When B1 zinc monoxide (at a temperature of 300 K) is calculated with DFT-r2SCAN, the phonon frequency at 50% of cumulative κ$_{lat}$ (grain size 100 nm) is 140 cm^-1 and the phonon frequency at 90% of cumulative κ$_{lat}$ (grain size 100 nm) is 308 cm^-1.
We ran r²SCAN with HSE06 band edges on a F-on-O substitution (FO) in orthorhombic lanthanum gallium oxide [Pnma] (8d site (0.23, 0.54, 0.73), growth conditions most favorable to the defect) (remark: further charges may be stable) and found that its ΔH$_f$ (E$_F$ = E$_{VBM}$ + E$_g$/2) is 0.13 eV.
We ran r²SCAN+U on CaMnSbO$_6$ [P$\bar{3}$1c] and found that its DOS at the Fermi level is 0.58 per eV per atom.
We ran DFT-r2SCAN on cubic perovskite potassium magnesium hydride and found that its energy above the hull (EAH) is 0.0 meV/atom, its cohesive energy is 2.27 eV atom⁻¹ and its density ρ is 1.73 g/cc.
When interstitial N (N$_{\mathrm{i}}$) in GaAl$_2$N$_3$ [Cm] (at the chemical potential limit most favorable to the defect) is calculated with r²SCAN with HSE06 band edges (remark: further charges may be stable), the E$_f$(q = +3, E$_F$ = E$_{VBM}$) is 2.63 eV, the E$_f$(q = +2, E$_F$ = E$_{VBM}$) is 3.03 eV, the E$_f$(q = +1, E$_F$ = E$_{VBM}$) is 3.58 eV, the E$_f$(q = 0, E$_F$ = E$_{VBM}$) is 5.58 eV, the E$_f$(q = -1, E$_F$ = E$_{VBM}$) is 8.65 eV and the E$_f$(q = -3, E$_F$ = E$_{VBM}$) is 18.83 eV.
When the (001) surface of tungsten hemiboride [I4/mcm] is calculated with the study of adsorption in HSE06 (starting from r²SCAN's structures), the energy of hydrogen adsorption with the Heyd–Scuseria–Ernzerhof (HSE06) functional is -0.935 eV.
We ran DFT (LDA) on infinite-layer LaNiO$_2$ and found that its electronic density of states near the Fermi level (within about 0.2 eV) is 0.328 states/eV per atom, its average electron speed at the Fermi level is 4.661 10⁵ m/s, its near-E$_F$ spin polarization is -7.79 % and its maximum local spin moment is 0.099 Bohr magnetons.
When Cr$_2$FeIr$_9$ [P4/mmm] is calculated with DFT-r2SCAN, the magnetic moment at the Cr site is 2.14 Bohr magnetons and the magnetic moment at the Fe site is 3.24 Bohr magnetons.